Calculated properties

With DFT (PBEsol), we obtain for TiTaO4 [P2/c] a unit cell volume (Z = 2) of 132.5 Å³ and a volume per atom of 11.04 Å³.

With PBEsol+D3, we obtain for orthorhombic Sr6AsPSb2 [Pmm2, No. 25] a conventional cell volume of 330.9 Å³ and a number of formula units Z of 1.

Calculations on orthorhombic PbSi2Ge3 [C222, No. 21] with DFT (PBE) yield a volume of the conventional unit cell of 602.8 Å³, a number of formula units Z of 4 and a volume per atom of 25.12 Å³.

Calculations on monoclinic Na2Pb3S4 [C2/m, No. 12] with r2SCAN+rVV10 yield a unit-cell volume (Z = 2) of 486.2 Å³.